{"compound": "Ba4Ru3O10", "space_group": "Cmce", "method": "rVV10", "energy of formation [eV per atom]": -2.15}
{"compound": "Li2AlInSeS3", "space_group": "P1", "method": "DFT-PBEsol", "volume [Å³ per atom]": 21.7}